Simulation summary

BLYP predicts that NbZrO4 (P-4m2) has a unit-cell volume (6 atoms) of 69.89 Å³.

vdW-DF3-opt2 gives Ca2AsPS6 (R3) a unit-cell volume (hexagonal axes, 30 atoms) of 718.1 Å³.

PBEsol gives CaSn3 (Pm-3m) a unit-cell volume of 103.2 Å³ and a number of atoms in the cell of 4.

PET-OMat-S (machine-learned potential) gives MgZrRhCu (F-43m) a unit-cell volume (16 atoms) of 264.2 Å³ and a volume per atom of 16.51 Å³.

SevenNet-0 (machine-learned potential) gives HfZr4S10 (I4/m) a unit-cell volume of 613.7 Å³ and a number of formula units Z of 2.

MACE-MPA-0 (machine-learned potential) gives CaSbO3 (C2/m) a unit-cell volume (20 atoms) of 279.5 Å³.

PBEsol gives NbW2CN2 (Amm2) a unit-cell volume (12 atoms) of 123.9 Å³.

HSE12 gives PbGeAs2 (I-42d) a unit-cell volume of 419.6 Å³, a number of atoms in the cell of 16 and a volume per atom of 26.23 Å³.

SevenNet-0 (machine-learned potential) predicts that tetragonal SrTiO3 (I4/mcm) has a unit-cell volume (Z = 4) of 245.1 Å³.

SevenNet-0 (machine-learned potential) predicts that ordered Mg0.25Zn0.75O (Pmn21) has a unit-cell volume (16 atoms) of 197.8 Å³ and a volume per atom of 12.36 Å³.

PBEsol gives WTaNbMo3 (Cmm2) a unit-cell volume of 193.5 Å³, a number of atoms in the cell of 12 and a volume per atom of 16.13 Å³.

r2SCAN gives Tl2TeO3 (Cm) a unit-cell volume of 252.2 Å³ and a number of formula units Z of 2.

MACE-MPA-0 (machine-learned potential) predicts that In12P6BiSb4As (Cm) has a unit-cell volume (48 atoms) of 1482 Å³.

RPBE predicts that Ca2TiMnO6 (P4/mmm) (remark: not the ground state) has a unit-cell volume of 115.4 Å³ and a number of atoms in the cell of 10.

PBE predicts that Sr2Rh3As (R-3m) has a unit-cell volume (hexagonal axes) of 347.6 Å³ and a number of formula units Z of 3.

HSEsol gives In4BAs3Sb2 (Cm) a unit-cell volume of 528.8 Å³ and a number of atoms in the cell of 20.

r2SCAN+D3(BJ) predicts that As3S3O2 (I4/mmm) has a unit-cell volume of 508.4 Å³ and a number of atoms in the cell of 32.

r2SCAN+rVV10 predicts that Y2Mg2Si2Te (R-3m) has a unit-cell volume (hexagonal axes, 21 atoms) of 518.3 Å³.

HSEsol predicts that KMg16Zn15Te31I (Cm) has a unit-cell volume of 3995 Å³, a number of atoms in the cell of 128 and a volume per atom of 31.21 Å³.

r2SCAN gives Li4TlRuO6 (C2) a unit-cell volume of 245.5 Å³, a number of atoms in the cell of 24 and a volume per atom of 10.23 Å³.

LDA gives ordered Hf0.5Zr0.5GeO4 (I-4m2) a unit-cell volume (24 atoms) of 276.6 Å³ and a volume per atom of 11.52 Å³.

PET-OMAD-S (machine-learned potential) gives ordered Sr0.5Ca0.5AgAs (P-3m1) a unit-cell volume of 136.6 Å³ and a number of atoms in the cell of 6.

r2SCAN predicts that RbAlAsH (P3m1) has a unit-cell volume of 91.90 Å³, a number of atoms in the cell of 4 and a volume per atom of 22.98 Å³.

PBE predicts that Al2S3 (R-3c) has a unit-cell volume (hexagonal axes, Z = 6) of 527.5 Å³.

HSE06 predicts that MgBe3S2Te2 (R3m) has a unit-cell volume (hexagonal axes, Z = 3) of 489.7 Å³.

LDA gives MoSeS (Pm) a unit-cell volume of 110.3 Å³, a number of formula units Z of 2 and a volume per atom of 18.39 Å³.

r2SCAN predicts that Na7Pd4As (P3m1) has a unit-cell volume of 298.6 Å³ and a number of atoms in the cell of 12.

Tersoff (force field) predicts that 2H-Si0.5Ge0.5 has a unit-cell volume of 85.09 Å³, a number of atoms in the cell of 4 and a volume per atom of 21.27 Å³.

PBE predicts that Fe2PtNi (Cmmm) has a unit-cell volume of 102.3 Å³ and a number of formula units Z of 2.

MACE-MPA-0 (machine-learned potential) gives TiTaO4 (I-4m2) a unit-cell volume of 150.5 Å³ and a number of atoms in the cell of 12.

PBE predicts that K2CdSiSe4 (I-4) has a unit-cell volume (16 atoms) of 498.8 Å³ and a volume per atom of 31.18 Å³.

r2SCAN gives LiFe4N4 (P-4) a unit-cell volume of 92.79 Å³ and a number of formula units Z of 1.